Task: estimate the DFT-r2SCAN result for monoclinic Pd2Au5Zn5 (C2/m).
Answer: color coordinate L* 83, color coordinate a* 7, colour coordinate b* 11 and chroma C* 13